DFT results

Task: estimate the PBEsol result for zirconium palladium antimonide (Zr₂PdSb₃) [P-4m2].
Answer: unit cell volume (6 atoms) 130.8 Å³

Q: What does r2SCAN+D3(BJ) give for Sn2SSe3 [C2/m]?
A: The unit cell volume is 614.4 Å³ and the number of atoms in the cell is 24.

Task: estimate the PBE result for cesium aluminum fluoride (Cs₃AlF₆) [Fm-3m].
Answer: unit cell volume 836.5 Å³ and number of formula units Z 4

Q: What does MACE-MPA-0 (machine-learned potential) give for MgCd2Zn3O6 [P3m1]?
A: The unit cell volume is 165.7 Å³ and the number of atoms in the cell is 12.

Task: estimate the PET-OMat-S (machine-learned potential) result for VCo2 [P-3m1].
Answer: unit cell volume 34.33 Å³ and number of atoms in the cell 3

Task: estimate the r2SCAN+rVV10 result for BaIn2BiSb [P2/m].
Answer: unit cell volume 360.4 Å³, number of atoms in the cell 10 and volume per atom 36.04 Å³

Task: estimate the r2SCAN result for WCrMnAl [F-43m].
Answer: unit cell volume 209.3 Å³ and number of atoms in the cell 16

Task: estimate the r2SCAN result for IrSn₂ intermetallic [Fm-3m].
Answer: unit cell volume 259.0 Å³ and number of formula units Z 4

Task: estimate the PET-MAD-S 1.6 (machine-learned potential) result for Ag₄Al₃ intermetallic [Cm].
Answer: unit cell volume (14 atoms) 233.1 Å³ and volume per atom 16.65 Å³

Task: estimate the rev-vdW-DF2 result for Ti₂CaO₄Cl₂ [I4/mmm].
Answer: unit cell volume 304.9 Å³ and number of atoms in the cell 18

Q: What does r2SCAN+rVV10 give for cesium bismuth selenide (Cs₃Bi₇Se₁₂) [Cm]?
A: The unit cell volume (Z = 2) is 1455 Å³ and the volume per atom is 33.06 Å³.

Q: What does MACE-MPA-0 (machine-learned potential) give for cubic ZrBaO₃?
A: The unit cell volume is 77.11 Å³ and the number of atoms in the cell is 5.

Task: estimate the r2SCAN result for lithium aluminum oxide (LiAlO₂) [Pna2₁].
Answer: unit cell volume 160.6 Å³ and number of atoms in the cell 16

Task: estimate the r2SCAN+rVV10 result for HfSn2F8 [C2/m].
Answer: unit cell volume 366.1 Å³ and number of atoms in the cell 22

Task: estimate the PET-OMat-S (machine-learned potential) result for cesium potassium nickel fluoride (Cs₂KNiF₆) [Fm-3m].
Answer: unit cell volume (40 atoms) 759.0 Å³

Task: estimate the r2SCAN+SOC result for Hf₂Li intermetallic [I4/mmm].
Answer: unit cell volume 124.4 Å³ and number of formula units Z 2

Task: estimate the rVV10 result for MoHfS₃Te [P3m1].
Answer: unit cell volume (6 atoms) 135.9 Å³ and volume per atom 22.65 Å³

Task: estimate the PET-OMAD-S (machine-learned potential) result for Ge₂Si [Imm2].
Answer: unit cell volume 260.4 Å³, number of formula units Z 4 and volume per atom 21.70 Å³

Task: estimate the MACE-MPA-0 (machine-learned potential) result for lithium iridium oxide (Li₄IrO₅) [I4/m].
Answer: unit cell volume (20 atoms) 184.4 Å³ and volume per atom 9.220 Å³

Task: estimate the optB86b-vdW result for ordered Mg₀.₇₅Zn₀.₂₅O [Cmmm].
Answer: unit cell volume 152.7 Å³ and number of atoms in the cell 16

Q: What does HSE06 give for Sc2PdPtZn [Cm]?
A: The unit cell volume is 181.3 Å³ and the number of formula units Z is 2.

Task: estimate the TM result for strontium telluride (SrTe) [R3m].
Answer: unit cell volume (hexagonal axes) 445.7 Å³ and number of atoms in the cell 12

Q: What does optB86b-vdW give for WRu₂Ni intermetallic [P4/mmm]?
A: The unit cell volume is 53.26 Å³ and the number of formula units Z is 1.

Q: What does r2SCAN give for cubic perovskite CaCsCl₃?
A: The unit cell volume (Z = 1) is 158.2 Å³ and the volume per atom is 31.64 Å³.